DFT results

According to DFT-r2SCAN, AmAcN2 in R-3m has a λ_dip (reflectance) of 660 nm and a dip reflectivity R_dip of 27 %.
According to DFT-r2SCAN, V5Ru3 in Cmmm has a λ_dip (reflectance) of 610 nm and a dip reflectivity R_dip of 59 %.
At the DFT-r2SCAN level, MgZr3Ru2 in P4/mmm shows a λ_dip (reflectance) of 400 nm and a dip reflectivity R_dip of 43 %.
According to DFT-r2SCAN, Au3AgBa2As4 in P-4m2 has a λ_dip (reflectance) of 500 nm and a dip reflectivity R_dip of 36 %.
At the DFT-r2SCAN level, Sn2RhMg6 in P-62m shows a λ_dip (reflectance) of 470 nm and a dip reflectivity R_dip of 59 %.
According to DFT-r2SCAN, Rh2CuAl3 in Cmmm has a λ_dip (reflectance) of 430 nm and a dip reflectivity R_dip of 35 %.
According to DFT-r2SCAN, Al3Zr2Si2 in C2/m has a λ_dip (reflectance) of 600 nm and a dip reflectivity R_dip of 51 %.
At the DFT-r2SCAN level, CoTaTi2 in P4/mmm shows a λ_dip (reflectance) of 510 nm and a dip reflectivity R_dip of 52 %.
According to DFT-r2SCAN, Lu5Pb3 in P63/mcm has a λ_dip (reflectance) of 420 nm and a dip reflectivity R_dip of 50 %.
At the DFT-r2SCAN level, Mo5V6Nb in Cmmm shows a λ_dip (reflectance) of 420 nm and a dip reflectivity R_dip of 55 %.
At the DFT-r2SCAN level, SnPtTb in P-62m shows a λ_dip (reflectance) of 460 nm and a dip reflectivity R_dip of 40 %.
At the DFT-r2SCAN level, CuCaAs2 in Pnma shows a λ_dip (reflectance) of 670 nm and a dip reflectivity R_dip of 31 %.
At the r2SCAN+rVV10 level, Ag2Cs3I7 in I4/mmm shows a λ_dip (reflectance) of 530 nm and a dip reflectivity R_dip of 2 %.
According to DFT-r2SCAN, Ag3MgY2 in P-3m1 has a λ_dip (reflectance) of 430 nm and a dip reflectivity R_dip of 34 %.
According to DFT-r2SCAN, Zn3PtIr2Zr3 in P-62m has a λ_dip (reflectance) of 630 nm and a dip reflectivity R_dip of 46 %.
According to DFT-r2SCAN, In2ZnNi2 in P-3m1 has a λ_dip (reflectance) of 690 nm and a dip reflectivity R_dip of 46 %.
At the DFT-r2SCAN level, AlMo4V5 in P4/mmm shows a λ_dip (reflectance) of 400 nm and a dip reflectivity R_dip of 54 %.
At the DFT-r2SCAN level, LiCu3MnSe4 in P-43m shows a λ_dip (reflectance) of 390 nm and a dip reflectivity R_dip of 16 %.
At the DFT-r2SCAN level, AuPtNbTa in P4mm shows a λ_dip (reflectance) of 410 nm and a dip reflectivity R_dip of 48 %.
At the DFT-r2SCAN level, Zn11ScGe in C2/m shows a λ_dip (reflectance) of 720 nm and a dip reflectivity R_dip of 67 %.
At the DFT-r2SCAN level, Li2Sb in P-62c shows a λ_dip (reflectance) of 400 nm and a dip reflectivity R_dip of 34 %.
At the DFT-r2SCAN level, Pt4Pd4Ta in I4/mmm shows a λ_dip (reflectance) of 540 nm and a dip reflectivity R_dip of 59 %.
According to DFT-r2SCAN, Be15Cu8Ta6 in Fm-3m has a λ_dip (reflectance) of 470 nm and a dip reflectivity R_dip of 49 %.
According to DFT-r2SCAN, BiSnPd4Mg2 in R-3m has a λ_dip (reflectance) of 530 nm and a dip reflectivity R_dip of 43 %.